Task: estimate the r2SCAN+D4 result for monoclinic P2OS2 in #12 (remark: doubtful: it includes the strain energy of another functional's geometry).
Answer: heat of formation -0.44 eV atom⁻¹

Q: What does r2SCAN with HSE06 band edges give for H at an interstitial site in orthorhombic CoPSe in #61?
A: The (0/+) defect level above the top of the valence band is 1.43 eV and the (0/+) defect level below the bottom of the conduction band is 0.04 eV.

Task: estimate the r2SCAN result for cubic YbTlCs2F6 in #225.
Answer: magnetic moment at the Yb site 0.95 μ_B

Task: estimate the r2SCAN result for monoclinic Fe2Y2C3 in #12.
Answer: bulk resistivity times mean free path along the axis where the product is largest 51.0 ×10⁻¹⁶ Ω m²

Task: estimate the r2SCAN result for tetragonal Ni7TiSb2As2 in #139.
Answer: absolute value of eQV_zz/h at the antimony nucleus 46.9 MHz, highest nuclear quadrupole resonance frequency of antimony 14.1 MHz, electric field gradient Vzz at As -7.72 ×10²¹ V/m², ηQ(As) 0.00, absolute value of eQV_zz/h at the arsenic nucleus 58.1 MHz and highest nuclear quadrupole resonance frequency of arsenic 29.0 MHz

Task: estimate the mBEEF result for Ta replacing Sc in tetragonal Cu4Ni2Sc in #139 (1 in 4) (remark: doubtful: it includes the strain energy of another functional's geometry).
Answer: ΔE_sub 2.12 eV

Task: estimate the GW (G₀W₀@PBE) result for Au in Im-3m.
Answer: calculated Eg 0.00 eV
In the lab, Au (Fm-3m) shows a band gap of 0 eV (a metal, no gap).

Q: What does r2SCAN+rVV10 give for amorphous In-Sn-W-O (cation ratio In:Sn:W = 58:26:16) (remark: a learned potential made the glass)?
A: The harmonic phonon specific heat at 500 K is 0.409 J/(g K) and the harmonic phonon specific heat at 600 K is 0.422 J/(g K).

Task: estimate the r2SCAN result for tetragonal Tl3Nd5 in #140.
Answer: total ms (with SOC, excl. 4f) 0.75 μB per formula unit

Task: estimate the r2SCAN+rVV10 result for monoclinic C16H10N4 in #5.
Answer: conduction-band density-of-states effective mass 4.7 m₀, effective density of states in the conduction band at 300 K 2.6e+20 per cm³, ΔE to next CB 0.60 eV, hole mass 3.9 m₀, hole density-of-states effective mass 3.1 m₀ and VB effective density of states at 300 K 1.4e+20 per cm³

Q: What does HSE06+SOC give for orthorhombic MgCaBaSb2 in #36?
A: The thermopower S (undoped, a direction, 300 K) is -801 uV/K, the thermopower S (undoped, a direction, 600 K) is -476 uV/K, the thermopower S (undoped, a direction, 900 K) is -362 uV/K, the Seebeck coefficient Sb of the undoped material at 300 K is 183 uV/K and the Seebeck coefficient Sb of the undoped material at 600 K is 56 uV/K.

Q: What does HSE06 give for tetragonal NbTiPbBaO6 in #139 (at 3 GPa)?
A: The DOS within ~0.4 eV of EF is 0.181 states/eV per atom.

Q: What does r2SCAN+SOC give for electrons in Rb2TeSe4 in C2/m (remark: The undoped crystal's own electrons and holes change the coefficient by 10 μV/K or more up to 10¹⁸ per cm³ at 900 K, and the second set's often at heavier doping and lower temperature too. Those values hang on the gap, and on giving electrons and holes the same relaxation time. r2SCAN usually makes a gap too narrow. HSE06 gives these bands a gap of 1.62 eV)?
A: The Seebeck coefficient α for a doping density of 1e+18/cm³ at 900 K is -646 uV/K, the Seebeck coefficient α for a doping density of 1e+19/cm³ at 900 K is -494 uV/K, the Seebeck coefficient α for a doping density of 1e+20/cm³ at 900 K is -300 uV/K and the Seebeck coefficient α for a doping density of 1e+21/cm³ at 900 K is -127 uV/K.

Q: What does HSE06+SOC give for trigonal BiTeI in #156?
A: The σ/τ (undoped, 300 K) is 0.00042 ×10¹⁸ per Ω m s, the σ/τ (undoped, 600 K) is 0.061 ×10¹⁸ per Ω m s and the σ/τ (undoped, 900 K) is 0.43 ×10¹⁸ per Ω m s.

Q: What does Boltzmann equation in r2SCAN give for MgSc2O4 in Fd-3m (temperature: 300)?
A: The κl,avg (300 K, phonon BTE, r2SCAN) is 23.06 W/mK, the smallest principal value of the lattice thermal conductivity tensor at 300 K calculated with the r²SCAN functional is 23.1 W/mK, the κL,max/κL,min at 300 K (r2SCAN, BTE) is 1.00, the mean relative spectral width of the phonon modes at 300 K from Boltzmann transport theory at the r²SCAN level is 1.13 % and the fraction of the phonon thermal conductivity carried by interband tunneling at 300 K (r2SCAN BTE) is 3.08 %.

Q: What does HISS+SOC give for MgSnBr6 in R-3 (-3% biaxial strain in the (0001) plane)?
A: The calculated Eg is 2.75 eV.

Task: estimate the r2SCAN result for tetragonal GaCu3 in #139.
Answer: rigidity modulus 41.3 GPa, modulus of elasticity in tension 113 GPa, Poisson ratio 0.37, theoretical density 8.91 g/cm³, incompressibility K 149 GPa and Ranganathan–Ostoja-Starzewski anisotropy index 4.6

Task: estimate the r2SCAN+rVV10 result for SnO in I4/m (+2.4% biaxial strain in the (100) plane, other dimensions held).
Answer: calculated minimum direct band gap 1.738 eV
When unstrained SnO (P4/nmm) is measured, the smallest direct gap is 2.27 eV.

Q: What does r2SCAN+U give for Cs3CrO4 in C2?
A: The average QTAIM charge of Cs is 0.85 e, the average QTAIM charge of Cr is 2.06 e and the average QTAIM charge of O is -1.15 e.

Task: estimate the r2SCAN+U+rVV10 shifted to the HSE06 gap result for orthorhombic Cr2O5 in #63.
Answer: refractive index at 589 nm for light polarized along a 2.24, refractive index for 589 nm light polarised parallel to the b-axis 2.25 and nc(589 nm) 2.32

Task: estimate the r2SCAN+rVV10 shifted to the HSE06 gap result for triclinic C13H8CuN4O6 in #2.
Answer: calculated absorption threshold measured from the band-gap energy 0.26 eV, direct-transition absorption onset at α = 10 × 10⁴ cm⁻¹ 2.46 eV, coefficient of direct absorption for 589 nm light 0.00 per μm and ideal solar cell efficiency η (thickness L = 0.5 μm, direct absorption) 13.9 %

Q: What does r2SCAN+rVV10 give for tetragonal Ga2Te5 in #87?
A: The mean linear CTE at 300 K is 12.0 ppm/°C, the mean αL (300–1000 K) is 12.2 ppm/°C, the full-QHA average linear expansion coefficient α at 300 K is 12.9 ppm/°C, the Gruneisen constant at 300 K is 0.65, the thermal pressure coefficient at 300 K is 0.83 MPa/K and the zero-point lattice expansion ΔV/V is 0.26 % of volume.

Task: estimate the r2SCAN result for hexagonal Al3Ni2Tm in #191.
Answer: average QTAIM charge of Tm 1.59 e, average QTAIM charge of Ni -2.60 e and average QTAIM charge of Al 1.20 e

Q: What does revPBE+D3 give for orthorhombic CoBaF4 in #36?
A: The μ_spin(Co) is 2.51 μ_B.
As measured, it has an ordered moment of 3.4 μB (for Co, 4.7 K).